{"compound": "Ca2GeSnTe4", "space_group": "No. 65", "method": "r2SCAN+rVV10", "magnetic moment per formula unit [μB]": 0.00}
{"compound": "H2O6P2RbV", "space_group": "No. 36", "method": "r2SCAN+U", "magnetic moment per formula unit [μB]": 2.00}
{"compound": "Se4Tl3V", "space_group": "No. 217", "method": "r2SCAN+rVV10", "magnetic moment per formula unit [μB]": 0.00}
{"compound": "Ba2Na10O7", "space_group": "No. 8", "method": "r²SCAN", "magnetic moment per formula unit [μB]": 0.00}
{"compound": "Ni2BiSbO8", "space_group": "Imm2", "method": "PBEsol", "remark": "another spin order may be lower", "magnetic moment per formula unit [μB]": 1.80}
{"compound": "NbI5", "space_group": "C2/m", "method": "optB86b-vdW", "magnetic moment per formula unit [μB]": 0.00}
{"compound": "LiMn2Te4", "space_group": "Fd-3m", "method": "PBE", "remark": "another spin order may be lower", "magnetic moment per formula unit [μB]": 7.00}
{"compound": "Ba2InUS6", "space_group": "P21/c", "method": "r2SCANh", "magnetic moment per formula unit [μB]": 0.00}
{"compound": "Ag3Ni2O4", "space_group": "No. 194", "method": "r²SCAN", "remark": "the magnetic order is undecided", "magnetic moment per formula unit [μB]": 1.95}
{"compound": "CaNi2Si", "space_group": "No. 166", "method": "r²SCAN", "magnetic moment per formula unit [μB]": 0.00}
{"compound": "CaS2Sn", "space_group": "No. 129", "method": "vdW-DF3-opt2", "magnetic moment per formula unit [μB]": 0.00}
{"compound": "C3Ca3Se", "space_group": "No. 187", "method": "r²SCAN", "magnetic moment per formula unit [μB]": 0.00}
{"compound": "Nb2Ti", "space_group": "No. 69", "method": "r²SCAN", "magnetic moment per formula unit [μB]": 0.00}
{"compound": "AgCeKTe4", "space_group": "No. 59", "method": "r2SCAN+rVV10", "magnetic moment per formula unit [μB]": 0.00}
{"compound": "Se5SiTb5", "space_group": "No. 12", "method": "r2SCAN+rVV10", "remark": "4f moments left out", "magnetic moment per formula unit [μB]": 0.00}
{"compound": "orthorhombic GdO3Sc", "method": "rev-vdW-DF2", "remark": "in its own antiferromagnetic order", "magnetic moment per formula unit [μB]": 0.00}